First-principles data

| Crystal | Symmetry | Case | Method | Remark | Result |
|---|---|---|---|---|---|
| HgMgTe2 | Pmn21, orthorhombic | ε_[010] = +0.75%, uniaxial | DFT (PBEsol) | - | directionally averaged hole effective mass (harmonic mean) 0.179 m0; E_strained − E_unstrained 0.186 meV per atom; axial stress under uniaxial loading (tensile positive) 0.261 GPa |
| Pu4NpO10 | I4/m, tetragonal | - | DFT (r2SCAN) | - | VB1–VB2 splitting in the spin channel of the VBM 0.00 eV; energy distance to the opposite-spin VBM 1.99 eV |
| Ga3MgLa | Cmcm, orthorhombic | - | DFT (r2SCAN) | - | magnitude of C_Q(Mg) 7.55 MHz; highest nuclear quadrupole resonance frequency of magnesium 2.23 MHz |
| Y3LaO6 | Ia-3, cubic | - | DFT (r2SCAN) | - | modulus of elasticity in shear 59.0 GPa; Young's modulus (Y) 156 GPa; Poisson's ratio 0.32; density 5.29 g cm⁻³; B 143 GPa; Ranganathan–Ostoja-Starzewski anisotropy index 0.15 |
| GaPtMg | P-62m, hexagonal | - | DFT (r2SCAN) | - | C11 157 GPa; C12 99.5 GPa; C13 109 GPa; C33 109 GPa; C44 55.7 GPa |
| CuZn2CoS4 | I-42m | (102) surface | DFT (r2SCAN) | - | γ_surf 0.62 J/m^2 |
| ZrCa4N3 | P21/m, monoclinic | - | DFT (r2SCAN) | - | ΔE_f -1.17 eV atom⁻¹ |
| copper magnesium tin selenide (Cu2MgSnSe4) | I-4, tetragonal | copper-on-magnesium antisite defect | r²SCAN with HSE06 band edges | further charges may be stable | no. of unpaired e⁻ (charge 0) 1; no. of unpaired e⁻ (charge -1) 0.00 |